First-principles data

| compound | symmetry | functional | result |
|---|---|---|---|
| Y3GeSe2 | Immm | DFT-r2SCAN | Im ε_inter at ħω = 0.5 eV 5.0; Im ε_inter at ħω = 0.75 eV 1.2; Im ε_inter at ħω = 1 eV 0.72; Im ε_inter at ħω = 1.25 eV 2.5; Im ε_inter at ħω = 1.5 eV 3.3; Im ε_inter at ħω = 2 eV 7.2 |
| LaNiAsO | P4/nmm | DFT-r2SCAN | Im ε_inter at ħω = 3 eV 6.2; Im ε_inter at ħω = 5 eV 5.0 |
| ZrPd8Zn2 | C2/m, no. 12 | DFT-r2SCAN | Im ε_inter at ħω = 0.5 eV 71; Im ε_inter at ħω = 0.75 eV 51; Im ε_inter at ħω = 1 eV 42; Im ε_inter at ħω = 1.25 eV 38; Im ε_inter at ħω = 1.5 eV 30; Im ε_inter at ħω = 2 eV 23 |
| Pt6Bi2As | C2/m, no. 12 | DFT-r2SCAN | Im ε_inter at ħω = 3 eV 17; Im ε_inter at ħω = 5 eV 9.6 |
| Ba3SrNi | Pm-3m, no. 221 | DFT-r2SCAN | Im ε_inter at ħω = 3 eV 4.2; Im ε_inter at ħω = 5 eV 1.7 |
| palladium ditelluride | Pnma, no. 62 | r2SCAN+rVV10 | Im ε_inter at ħω = 3 eV 9.5; Im ε_inter at ħω = 5 eV 4.1 |
| La6SnSe3S2 | C2/m, no. 12 | r2SCAN+rVV10 | Im ε_inter at ħω = 0.5 eV 37; Im ε_inter at ħω = 0.75 eV 13; Im ε_inter at ħω = 1 eV 6.5; Im ε_inter at ħω = 1.25 eV 5.3; Im ε_inter at ħω = 1.5 eV 6.0; Im ε_inter at ħω = 2 eV 5.7 |
| Nb4C3N | P2/c, no. 13 | DFT-r2SCAN | Im ε_inter at ħω = 3 eV 7.6; Im ε_inter at ħω = 5 eV 12 |
| Sr2NiZn4Ga3 | P-4m2, no. 115 | DFT-r2SCAN | Im ε_inter at ħω = 0.5 eV 83; Im ε_inter at ħω = 0.75 eV 42; Im ε_inter at ħω = 1 eV 28; Im ε_inter at ħω = 1.25 eV 27; Im ε_inter at ħω = 1.5 eV 25; Im ε_inter at ħω = 2 eV 16 |
| La8MgCu2 | C2/m | DFT-r2SCAN | Im ε_inter at ħω = 3 eV 8.4; Im ε_inter at ħω = 5 eV 3.8 |
| SrAuIn4 | Cmcm, no. 63 | DFT-r2SCAN | Im ε_inter at ħω = 3 eV 11; Im ε_inter at ħω = 5 eV 3.0 |
| LaY5Al6 | Immm, no. 71 | DFT-r2SCAN | Im ε_inter at ħω = 3 eV 14; Im ε_inter at ħω = 5 eV 3.6 |
| Hf4GaSi | P4/mcc, no. 124 | DFT-r2SCAN | Im ε_inter at ħω = 0.5 eV 54; Im ε_inter at ħω = 0.75 eV 29; Im ε_inter at ħω = 1 eV 24; Im ε_inter at ħω = 1.25 eV 24; Im ε_inter at ħω = 1.5 eV 19; Im ε_inter at ħω = 2 eV 14 |
| Ta3Rh7 | C2/m, no. 12 | DFT-r2SCAN | Im ε_inter at ħω = 3 eV 30; Im ε_inter at ħω = 5 eV 12 |
| La4RhZn3 | P4/mmm | DFT-r2SCAN | Im ε_inter at ħω = 0.5 eV 60; Im ε_inter at ħω = 0.75 eV 50; Im ε_inter at ħω = 1 eV 47; Im ε_inter at ħω = 1.25 eV 30; Im ε_inter at ħω = 1.5 eV 21; Im ε_inter at ħω = 2 eV 18 |
| Th2PbC | R-3m, no. 166 | DFT-r2SCAN | Im ε_inter at ħω = 3 eV 14; Im ε_inter at ħω = 5 eV 6.9 |